First-principles data

Compound & Space group & Case & Theory & Mean surface energy [J/m²] & Mean tensile surface stress averaged over directions [N/m] \\
\hline
Hf$_2$Co$_3$Si$_4$(100) surface & Pbcn & Co-terminated, with Si beneath and, on the other side, Si-terminated, with Hf beneath & r²SCAN & 2.45 & 1.7 \\
Zr$_2$NbZn(101) surface & P4/mmm & Nb-terminated, with Zr beneath and, on the other side, Zr-terminated, with Zn beneath & r²SCAN & 1.94 & 0.9 \\
Ce$_3$TiSb$_5$(10$\bar{1}$1) surface & P6$_3$/mcm & TiSb$_2$-terminated, with Ce beneath and, on the other side, Ce-terminated, with Sb beneath & r2SCAN+rVV10 & 1.05 & 1.2 \\
Mg$_4$Rh$_3$Cu(101) surface & I4/mmm & Mg-terminated, with Rh, Mg and Rh beneath and, on the other side, Cu-terminated, with Mg beneath & r²SCAN & 1.68 & 1.3 \\
ThPtIn(11$\bar{2}$1) surface & P$\bar{6}$2m & terminated by 2 Pt, with 2 Th beneath and, on the other side, PtIn-terminated, with Th beneath & r²SCAN & 1.23 & 1.9 \\
Heusler Pd$_2$MnAl(111) surface & Fm$\bar{3}$m & Mn-terminated, with Pd beneath and, on the other side, Pd-terminated, with Al beneath & r²SCAN & 1.64 & 2.2 \\
Ga8SbAs7 & F-43m & (100) surface, ending in half a plane of Ga over 4 As and, on the other side, ending in half a plane of Ga over SbAs3 & r²SCAN & 1.00 & 0.4 \\
Zr$_5$C$_4$O(10$\bar{1}$1) surface & R$\bar{3}$m & terminated by half a layer of C, with Zr and O beneath and, on the other side, terminated by half a layer of C, with Zr, C, Zr, C, Zr and C beneath & r²SCAN & 2.87 & -0.5 \\